Computed values

When copper vanadium oxide (CuV3O8) in P-1, no. 2 is calculated with Boltzmann equation in r²SCAN, the off-diagonal fraction κ_OD/κ_L at 300 K (BTE, r2SCAN) is 6.05 % and the mean relative phonon linewidth at 300 K (r2SCAN) is 2.3 %. We ran Boltzmann equation in r²SCAN+rVV10 on zinc tin selenide (Zn2SnSe4) in I-42m, no. 121 and found that its off-diagonal fraction κ_OD/κ_L at 300 K (BTE, r2SCAN) is 1.20 %, its lattice thermal conductivity anisotropy ratio κ_max/κ_min at 300 K (BTE, r2SCAN) is 1.46, its lowest directional κ_L at 300 K (r2SCAN, phonon BTE) is 4.90 W m-1 K-1, its mean relative spectral width of the phonon modes at 300 K from Boltzmann transport theory at the r²SCAN level is 0.89 % and its direction-averaged lattice thermal conductivity κ_L at 300 K from dispersion-corrected r2SCAN is 5.65 W m-1 K-1. In the lab, AlP (F-43m) shows a thermal conductivity of 90 W/(m K) (zincblende, 298 K). We ran Boltzmann equation in r²SCAN on B3 aluminum phosphide and found that its off-diagonal fraction κ_OD/κ_L at 300 K (BTE, r2SCAN) is 0.00 %, its lattice thermal conductivity anisotropy ratio κ_max/κ_min at 300 K (BTE, r2SCAN) is 1.00, its lowest directional κ_L at 300 K (r2SCAN, phonon BTE) is 106.48 W m-1 K-1, its mean relative spectral width of the phonon modes at 300 K from Boltzmann transport theory at the r²SCAN level is 0.30 %, its isotropic average of the lattice thermal conductivity tensor at 300 K (Boltzmann transport, r2SCAN meta-GGA) is 106.48 W m-1 K-1 and its r2SCAN orientationally averaged lattice thermal conductivity κ_lat for 20 nm grains at 300 K is 14.7 W m-1 K-1. When hexagonal dysprosium oxide is calculated with Boltzmann equation in r²SCAN, the off-diagonal fraction κ_OD/κ_L at 300 K (BTE, r2SCAN) is 4.93 %, the lattice thermal conductivity anisotropy ratio κ_max/κ_min at 300 K (BTE, r2SCAN) is 1.06, the lowest directional κ_L at 300 K (r2SCAN, phonon BTE) is 5.61 W m-1 K-1, the mean relative spectral width of the phonon modes at 300 K from Boltzmann transport theory at the r²SCAN level is 2.95 % and the average κ_L (r2SCAN, 300 K) is 5.9 W m-1 K-1.